When ordered Ba0.5Ca0.5Se in R-3m is calculated with PET-OMAD-S (machine-learned potential), the G_VRH is 25.47 GPa, the Young's modulus E in the Hill approximation is 63.83 GPa, the elastic constant C11 is 72.67 GPa, the elastic constant C12 is 24.52 GPa, the elastic constant C13 is 30.43 GPa and the elastic constant C33 is 72.19 GPa. We ran r2SCAN+U+rVV10 on TlYCrCl6 in C2 and found that its effective DOS N_v (T = 300 K) is 5.9e+20 cm^-3, its separation of the two highest valence bands in the VBM spin channel is 0.89 eV and its energy separation between the spin-up and spin-down valence-band maxima is 1.58 eV. When Ti7Nb3Ga3Sb3 in P-62m is calculated with r2SCAN, the N(E) within ~0.4 eV of E_F is 0.785 states/eV per atom. We ran PBE0-1/3 on a selenium-for-chlorine substitution (Se_{Cl}) in Tl2TiFCl4 in P4/mmm (1 out of 16) and found that its calculated widest gap in the density of states around E_F is 3.565 eV, its calculated E_LUMO − E_HOMO is 3.565 eV, its M_tot per cell is 3 Bohr magnetons and its maximum local spin moment is 0.766 Bohr magnetons. When Rb3NaV2Cl9 in C2/m is calculated with HSE06, the maximum absolute local magnetic moment on V (atomic-sphere integration) is 2.10 Bohr magnetons. When Ca3Sc2O6 in I4/mmm is calculated with LDA, the electron band mass is 1.47 mₑ. When Ga4SbAs3 in P-43m (at 600 K) is calculated with r2SCAN+rVV10, the percentage ratio of third-order to harmonic forces under classical thermal sampling is 24, the 100 × τ_4ph⁻¹/τ_total⁻¹ for heat-carrying modes is 19 and the percent of lattice heat conduction due to interband phonon tunneling is 2. When Ti5Ta5Ge6 in Amm2 is calculated with r2SCAN, the unscreened Drude plasma frequency ħω_p is 2.57 eV, the lowest unscreened intraband plasma energy over electric-field directions is 1.61 eV, the lowest plasmon energy is 19.78 eV, the solar absorptance of an opaque sample is 46 %, the VLT (10 nm film) is 21 % and the spectral width of the indefinite-permittivity range is 0.00 eV.